r2SCAN run on alpha-silicon nitride finished: highest phonon frequency = 1126 cm-1, highest longitudinal phonon frequency at gamma = 1126 cm-1, mean phonon frequency = 625 cm-1, Debye temperature of the mean phonon frequency = 1199 K, widest phonon gap = 121 cm-1, zero point energy = 116.2 meV/atom [lab value: Si3N4 (phase not stated): Debye temperature = 1150 K]
r2SCAN+rVV10 run on orthorhombic AlCrS3 in Cmc21 finished: highest phonon frequency = 542 cm-1, highest longitudinal phonon frequency at gamma = 542 cm-1, mean phonon frequency = 275 cm-1, Debye temperature of the mean phonon frequency = 528 K, widest phonon gap = 36 cm-1, zero point energy = 51.2 meV/atom
r2SCAN run on orthorhombic Na2CdCl4 in Pbam finished: highest phonon frequency = 257 cm-1, highest longitudinal phonon frequency at gamma = 257 cm-1, mean phonon frequency = 139 cm-1, Debye temperature of the mean phonon frequency = 267 K, widest phonon gap = 0 cm-1, zero point energy = 25.9 meV/atom
r2SCAN run on tetragonal potassium tetrafluoroaurate in I4/mcm finished: highest phonon frequency = 631 cm-1, highest longitudinal phonon frequency at gamma = 631 cm-1, mean phonon frequency = 244 cm-1, Debye temperature of the mean phonon frequency = 469 K, widest phonon gap = 273 cm-1, zero point energy = 45.5 meV/atom
r2SCAN run on cubic Ca8PtN4 in F-43m finished: highest phonon frequency = 484 cm-1, mean phonon frequency = 232 cm-1, Debye temperature of the mean phonon frequency = 446 K, widest phonon gap = 22 cm-1, zero point energy = 43.2 meV/atom, isochoric specific heat at 298 K = 0.502 J/(g K)
r2SCAN+rVV10 run on monoclinic titanium trisulfide in P21/m finished: highest phonon frequency = 578 cm-1, mean phonon frequency = 257 cm-1, Debye temperature of the mean phonon frequency = 493 K, widest phonon gap = 144 cm-1, zero point energy = 47.8 meV/atom, isochoric specific heat at 298 K = 0.600 J/(g K)
r2SCAN run on β-V2N in P-31m finished: highest phonon frequency = 672 cm-1, mean phonon frequency = 382 cm-1, Debye temperature of the mean phonon frequency = 734 K, widest phonon gap = 162 cm-1, zero point energy = 71.1 meV/atom, isochoric specific heat at 298 K = 0.481 J/(g K)
r2SCAN run on La3Ir in Pnma finished: highest phonon frequency = 137 cm-1, mean phonon frequency = 75 cm-1, Debye temperature of the mean phonon frequency = 144 K, widest phonon gap = 0 cm-1, zero point energy = 13.9 meV/atom, isochoric specific heat at 298 K = 0.162 J/(g K)
r2SCAN run on monoclinic Nd3Si2O8Cl in C2/c finished: highest phonon frequency = 1039 cm-1, highest longitudinal phonon frequency at gamma = 1039 cm-1, mean phonon frequency = 396 cm-1, Debye temperature of the mean phonon frequency = 760 K, widest phonon gap = 242 cm-1, zero point energy = 73.7 meV/atom
r2SCAN run on rhombohedral Ba3LaInO6 in R-3c finished: highest phonon frequency = 517 cm-1, mean phonon frequency = 225 cm-1, Debye temperature of the mean phonon frequency = 431 K, widest phonon gap = 0 cm-1, zero point energy = 41.8 meV/atom, isochoric specific heat at 298 K = 0.319 J/(g K)
r2SCAN run on tetragonal Cs2SrV4O12 in P4/mmm finished: highest phonon frequency = 1036 cm-1, highest longitudinal phonon frequency at gamma = 1025 cm-1, mean phonon frequency = 359 cm-1, Debye temperature of the mean phonon frequency = 688 K, widest phonon gap = 131 cm-1, zero point energy = 66.7 meV/atom
r2SCAN run on hexagonal rubidium hexafluorotitanate in P63mc finished: highest phonon frequency = 655 cm-1, highest longitudinal phonon frequency at gamma = 655 cm-1, mean phonon frequency = 240 cm-1, Debye temperature of the mean phonon frequency = 460 K, widest phonon gap = 156 cm-1, zero point energy = 44.6 meV/atom
r2SCAN run on tetragonal Ti2FePtSb2 in I-42d finished: highest phonon frequency = 327 cm-1, highest longitudinal phonon frequency at gamma = 326 cm-1, mean phonon frequency = 192 cm-1, Debye temperature of the mean phonon frequency = 368 K, widest phonon gap = 8 cm-1, zero point energy = 35.7 meV/atom
r2SCAN run on sodalite-type Cd4Al6O12Te finished: highest phonon frequency = 896 cm-1, highest longitudinal phonon frequency at gamma = 889 cm-1, mean phonon frequency = 403 cm-1, Debye temperature of the mean phonon frequency = 773 K, widest phonon gap = 42 cm-1, zero point energy = 75.0 meV/atom
r2SCAN+rVV10 run on 2H-lead iodide in P-3m1 finished: highest phonon frequency = 127 cm-1, highest longitudinal phonon frequency at gamma = 125 cm-1, mean phonon frequency = 65 cm-1, Debye temperature of the mean phonon frequency = 125 K, widest phonon gap = 9 cm-1, zero point energy = 12.1 meV/atom [lab value: Debye temperature = 99.4 K (CdI2 type, 298 K, from elastic constants, Hill average of single-crystal elastic constants, Brillouin scattering)]
r2SCAN run on tetragonal BaAg2O2 in I41/amd finished: highest phonon frequency = 570 cm-1, highest longitudinal phonon frequency at gamma = 570 cm-1, mean phonon frequency = 194 cm-1, Debye temperature of the mean phonon frequency = 373 K, widest phonon gap = 139 cm-1, zero point energy = 36.2 meV/atom
r2SCAN+rVV10 run on C6H8CoO4 in C2/c finished: highest phonon frequency = 3107 cm-1, mean phonon frequency = 1092 cm-1, Debye temperature of the mean phonon frequency = 2094 K, widest phonon gap = 1407 cm-1, zero point energy = 203.0 meV/atom, isochoric specific heat at 298 K = 0.938 J/(g K)
r2SCAN+U run on monoclinic GaAlCrF6 in C2 finished: highest phonon frequency = 653 cm-1, highest longitudinal phonon frequency at gamma = 653 cm-1
r2SCAN+rVV10 run on CrPS4 in P-1 finished: highest phonon frequency = 657 cm-1, highest longitudinal phonon frequency at gamma = 652 cm-1, mean phonon frequency = 278 cm-1, Debye temperature of the mean phonon frequency = 532 K, widest phonon gap = 83 cm-1, zero point energy = 51.6 meV/atom
r2SCAN run on tetragonal YBiCu2O2S2 in P4mm finished: highest phonon frequency = 579 cm-1, highest longitudinal phonon frequency at gamma = 556 cm-1, mean phonon frequency = 215 cm-1, Debye temperature of the mean phonon frequency = 412 K, widest phonon gap = 0 cm-1, zero point energy = 39.9 meV/atom
r2SCAN run on B27 titanium monosilicide (remark: may be too low, without LO-TO splitting) finished: highest phonon frequency = 466 cm-1
r2SCAN run on cubic Co2FeAl in Fm-3m finished: highest phonon frequency = 380 cm-1, mean phonon frequency = 256 cm-1, Debye temperature of the mean phonon frequency = 492 K, widest phonon gap = 67 cm-1, zero point energy = 47.6 meV/atom, isochoric specific heat at 298 K = 0.435 J/(g K)
r2SCAN run on hexagonal V4Al23 in P63/mmc finished: highest phonon frequency = 427 cm-1, mean phonon frequency = 251 cm-1, Debye temperature of the mean phonon frequency = 481 K, widest phonon gap = 11 cm-1, zero point energy = 46.6 meV/atom, isochoric specific heat at 298 K = 0.718 J/(g K)
r2SCAN run on rhombohedral LaBiO3 in R3c finished: highest phonon frequency = 548 cm-1, highest longitudinal phonon frequency at gamma = 548 cm-1, mean phonon frequency = 245 cm-1, Debye temperature of the mean phonon frequency = 470 K, widest phonon gap = 21 cm-1, zero point energy = 45.6 meV/atom